Simulation summary

[DD-r2SCANH] monoclinic AuP3O8 (space group C2/m): theoretical direct band gap = 6.682 eV, optical transition energy (median) = 15.73 eV
[Boltzmann equation in r2SCAN+rVV10] SnGeS2 (space group P21/c), temperature: 300: r2SCAN BTE lattice thermal conductivity at room temperature, averaged over x, y and z = 2.11 W m-1 K-1, lowest directional κ_L at room temperature (r2SCAN, phonon BTE) = 1.18 W m-1 K-1, ratio of κ_L in the most conductive direction to that in the least conductive at room temperature (Boltzmann transport, r²SCAN) = 2.84, r2SCAN Boltzmann-equation mean phonon linewidth relative to frequency at room temperature = 1.92 %, coherence fraction κ_C/(κ_P + κ_C) at room temperature from r2SCAN BTE calculations = 7.00 %